First-principles data

Compound, Space group, Theory, Remark, Result
Cd4S3Te, "P3m1, no. 156", Stillinger-Weber (force field), -, unit cell volume (8 atoms) 215.0 Å³; volume per atom 26.88 Å³
FeAlNa2O4, "P2/m, no. 10", DFT (PBEsol), -, volume of the conventional unit cell (Z = 1) 80.12 Å³
Nb3Te2, I4/mmm, r²SCAN+rVV10, -, volume of the conventional unit cell (10 atoms) 225.5 Å³
InAl2Co4Mn, "Pmmm, no. 47", HSE06 hybrid DFT, doubtful, unit cell volume (Z = 1) 111.6 Å³
Sn2CuAu, "P-3m1, no. 164", PET-OMat-S (machine-learned potential), -, unit cell volume 86.48 Å³; number of formula units Z 1
MgAgSbO4, "I-4, no. 82", DFT (PBEsol), -, conventional cell volume (Z = 2) 235.2 Å³; volume per atom 16.80 Å³
CrLi3Cs2Te4, "Ibam, no. 72", r2SCAN meta-GGA, -, unit cell volume (40 atoms) 1323 Å³; volume per atom 33.07 Å³
AlGa5N6, "P3m1, no. 156", GFN1-xTB (tight binding), -, volume of the unit cell 154.3 Å³; number of atoms in the cell 12